Simulation summary

formula; symmetry; method; result
Hg2Mn2SeTe3; P3m1; GGA-PBEsol; "unit-cell volume 248.5 Å³; number of formula units Z 1; volume per atom 31.06 Å³"
CdGe2SeTe2; P3m1; r2SCAN+rVV10; unit cell volume (Z = 1) 154.4 Å³
Ga3Al10O17; Cm; r²SCAN; "cell volume 630.0 Å³; number of atoms in the cell 60"
tetragonal AgBi4Ni; P4/mmm, tetragonal; SevenNet-l3i5 (machine-learned potential); "volume of the conventional unit cell 165.2 Å³; number of atoms in the cell 6"
tetragonal AlAs4Ga2In; P-42m, tetragonal; GGA-PBEsol; "unit cell volume 192.4 Å³; number of formula units Z 1"
W3Se4STe; Cm; PET-MAD-S 1.6+D3(BJ) (machine-learned potential); "unit cell volume 377.3 Å³; number of formula units Z 2"
orthorhombic Cu2Ru; Cmcm, orthorhombic; r2SCAN+SOC; cell volume V (Z = 4) 149.0 Å³
cubic F2Sr; Fm-3m, cubic; AFQMC; "unit-cell volume 193.9 Å³; number of formula units Z 4"
RbNbS2; R3m; r2SCAN+rVV10; "cell volume (hexagonal axes) 250.8 Å³; number of formula units Z 3"
TiNiSi-type MnNiSi; -; r2SCAN+rVV10; "unit cell volume 142.3 Å³; number of atoms in the cell 12; volume per atom 11.86 Å³"
tetragonal AlMg2Rh4Si; P4/mmm, tetragonal; MACE-MPA-0 (machine-learned potential); "unit cell volume 111.3 Å³; number of atoms in the cell 8"
tetragonal O6SnSr2Ti; I4/m, tetragonal; optB88-vdW; unit cell volume (20 atoms) 259.8 Å³
tetragonal ordered NaBa0.5Sr0.5Sb; P-4m2, tetragonal; SCAN+rVV10; "volume of the unit cell 231.1 Å³; number of atoms in the cell 6"
rhombohedral AsInNSb; R3m, rhombohedral; LDA; "cell volume V (hexagonal axes) 513.1 Å³; number of atoms in the cell 24"
hexagonal Li2S9Zr7; P-6m2, hexagonal; r²SCAN; "cell volume 319.5 Å³; number of formula units Z 1"
triclinic BiBrCl2S2Se2W2; P1, triclinic; r²SCAN; volume of the conventional unit cell (20 atoms) 517.2 Å³